When SnHg4SeTe4 (space group I4/mmm, no. 139) is calculated with DFT (PBEsol), the unit-cell volume is 538.4 Å³, the number of atoms in the cell is 20 and the volume per atom is 26.92 Å³. When BaSrO2 (space group R-3m) is calculated with DFT (PBEsol), the volume of the unit cell (hexagonal axes) is 226.7 Å³ and the number of formula units Z is 3. We ran DFT (PBEsol) on Hf2Si3C2Ge3 (space group R3m, no. 160) and found that its unit cell volume (hexagonal axes, 30 atoms) is 517.7 Å³. When LiCrB2O4(OH)2 (space group C2/c, no. 15) is calculated with r²SCAN+U, the unit cell volume is 342.7 Å³ and the number of atoms in the cell is 48. When DyTi2In3Ga (space group Fmm2) is calculated with PET-OMat-S (machine-learned potential), the unit-cell volume is 586.4 Å³ and the number of atoms in the cell is 28. When Pb4S2SeTe (space group Pmm2, no. 25) is calculated with rev-vdW-DF2, the unit cell volume is 231.2 Å³ and the number of formula units Z is 1. When NiPdGe (space group P-62m, no. 189) is calculated with DFT (PBE), the unit-cell volume (9 atoms) is 124.1 Å³. When tetragonal BaTiO3 (space group P4mm, no. 99) is calculated with SevenNet-l3i5+D3(BJ) (machine-learned potential), the unit-cell volume (5 atoms) is 65.33 Å³. We ran PET-MAD-S 1.6 (machine-learned potential) on ZnCd4Se5 (space group R3m) and found that its conventional cell volume (hexagonal axes) is 827.5 Å³ and its number of formula units Z is 3. When bcc Cs is calculated with DFT (PBEsol), the unit cell volume (2 atoms) is 217.3 Å³. We ran DFT (r2SCAN) on CuAlS2 (space group Pmc21, no. 26) and found that its cell volume is 147.0 Å³, its number of formula units Z is 2 and its volume per atom is 18.37 Å³. When Al5P3As2 (space group Imm2) is calculated with DFT (PBEsol), the unit cell volume is 429.1 Å³ and the number of atoms in the cell is 20. We ran MACE-MPA-0+D3(BJ) (machine-learned potential) on Mg2GeO4 (space group I-42d) and found that its unit cell volume (28 atoms) is 343.2 Å³. When BaLaAuTe3 (space group Cmcm, no. 63) is calculated with MACE-MPA-0 (machine-learned potential), the unit-cell volume is 831.5 Å³, the number of formula units Z is 4 and the volume per atom is 34.64 Å³. We ran mBEEF on Ta4Os (space group I4/m) and found that its unit cell volume (10 atoms) is 164.2 Å³. When SrY5 (space group Cm) is calculated with DFT (r2SCAN), the unit cell volume is 431.2 Å³, the number of formula units Z is 2 and the volume per atom is 35.93 Å³.